First-principles data

crystal; symmetry; method; bulk modulus B0 [GPa]
NaAgF4; I4/mcm; DFT (r2SCAN); 42
V3Cr2; I4/mmm; DFT (r2SCAN); 159
Ti3Rh2Al; Fd-3m; DFT (r2SCAN); 169
HfCu4Si2; P4_2/mnm; DFT (r2SCAN); 162
UCoGe; Pnma; DFT (r2SCAN); 105
Dy3NiSi2; Pnma; DFT (r2SCAN); 85
CoPdB2; Amm2; hybrid DFT (HSE06); 257
Ag6Zn3Si5Te12; R3; DFT (r2SCAN); 48
Cr3V(PO4)6; P1; r²SCAN+U; 63
TiHfCN; P4/mmm; DFT-PBEsol; 277
YThCo4B4; P4/mmm; DFT (r2SCAN); 166
BePbSSe; R3m; PET-OMAD-S (machine-learned potential); 21
CaSnAs; P4/nmm; r²SCAN+rVV10; 49
Sc4ZnGa3; R-3m; DFT (r2SCAN); 84
BaAl2GeO6; C2/c; DFT (r2SCAN); 51
CuBe; P4/nmm; DFT-PBEsol; 151